Simulation summary

Ni3CoSi8 in Pm-3m, No. 221 by r2SCAN meta-GGA => energy above hull 0.0 meV/atom, cohesive energy 5.07 eV/atom, states at Fermi level 0.14 per eV per atom, unenhanced Sommerfeld coefficient 4.0 mJ/(mol K²), density 4.98 g/cm³
AlPt4Mg2Y in R-3m, No. 166 by r2SCAN meta-GGA => energy above hull 79 meV/atom, cohesive energy 5.25 eV/atom, states at Fermi level 0.36 per eV per atom, unenhanced Sommerfeld coefficient 6.88 mJ/(mol K²), density 11.54 g/cm³, formation energy with spin-orbit coupling -0.979 eV/atom
Ti3Hf2Si4 in P2_1/c, No. 14 by r2SCAN meta-GGA => energy above hull 0.0 meV/atom, cohesive energy 5.96 eV/atom, states at Fermi level 0.53 per eV per atom, unenhanced Sommerfeld coefficient 11.25 mJ/(mol K²), density 7.11 g/cm³, formation energy with spin-orbit coupling -0.911 eV/atom
Ga3AgLa in I-4m2, No. 119 by r2SCAN meta-GGA => energy above hull 0.0 meV/atom, cohesive energy 3.64 eV/atom, states at Fermi level 0.27 per eV per atom, unenhanced Sommerfeld coefficient 3.20 mJ/(mol K²), density 7.41 g/cm³
RhPtTe4 in P2/m, No. 10 by r2SCAN+rVV10 => energy above hull 2 meV/atom, cohesive energy 4.12 eV/atom, states at Fermi level 0.26 per eV per atom, unenhanced Sommerfeld coefficient 3.66 mJ/(mol K²), density 9.14 g/cm³, formation energy with spin-orbit coupling -0.448 eV/atom
YAuGa2 in Cmcm by r2SCAN meta-GGA => energy above hull 4 meV/atom, cohesive energy 4.03 eV/atom, states at Fermi level 0.34 per eV per atom, unenhanced Sommerfeld coefficient 3.24 mJ/(mol K²), density 9.26 g/cm³, formation energy with spin-orbit coupling -0.743 eV/atom
ScYP2 in P4/mmm, No. 123 by r2SCAN meta-GGA => energy above hull 55 meV/atom, cohesive energy 5.46 eV/atom, states at Fermi level 0.09 per eV per atom, unenhanced Sommerfeld coefficient 0.84 mJ/(mol K²), density 3.87 g/cm³
FeSc6Ge2 in P-62m, No. 189 by r2SCAN meta-GGA => energy above hull 39 meV/atom, cohesive energy 4.60 eV/atom, states at Fermi level 0.38 per eV per atom, unenhanced Sommerfeld coefficient 8.01 mJ/(mol K²), density 4.27 g/cm³